ZrMnCoGe (space group F-43m) was studied in GGA-PBEsol (remark: doubtful: the gap is so narrow that the bands may be crossed or inverted), where its computed VBM–CBM gap equals 0.0 eV.